[r²SCAN+rVV10 with HSE06 band edges] CaF2(111) (Fm-3m)/SiO2(101) (I-42d) heterojunction, fit 2: valence offset (film less substrate) = -0.381 eV, conduction offset (film less substrate) = 1.28 eV
[r²SCAN+rVV10 with HSE06 band edges] Pm-3m CsPbCl3(100) on Fm-3m BaS(100): valence offset (film less substrate) = 0.934 eV, conduction offset (film less substrate) = -0.579 eV
[r²SCAN+rVV10 with HSE06 band edges] RbI(110) (Fm-3m)/Zn3Mo2O9(001) (P21/m) heterojunction: valence offset (film less substrate) = 0.917 eV, conduction offset (film less substrate) = 1.12 eV
[r²SCAN+rVV10 with HSE06 band edges] Ca2Ge(100) (Pnma)/Na2PtO2(001) (Immm) heterojunction: valence offset (film less substrate) = 2.65 eV, conduction offset (film less substrate) = 0.16 eV
[r²SCAN+rVV10 with HSE06 band edges] CdZnTe2(112) (P-4m2) [zincblende (110)]/CuInSe2(101) (I-42d) heterojunction, fit 2: valence offset (film less substrate) = 0.0879 eV, conduction offset (film less substrate) = 0.876 eV
[r²SCAN+rVV10 with HSE06 band edges] Ca2V2O7(101) (P-1)/In2O3(100) (Ia-3) heterojunction: valence offset (film less substrate) = -0.174 eV, conduction offset (film less substrate) = 1.73 eV
[r²SCAN+rVV10 with HSE06 band edges] P21/c NdS2(100) on Fm-3m MgSe(100) (remark: 4f levels left out): valence offset (film less substrate) = -0.169 eV, conduction offset (film less substrate) = -1.69 eV
[r²SCAN+rVV10 with HSE06 band edges] Al2O3(100) (C2/m)/CuBS2(110) (I-42d) heterojunction: valence offset (film less substrate) = -1.64 eV, conduction offset (film less substrate) = 2.26 eV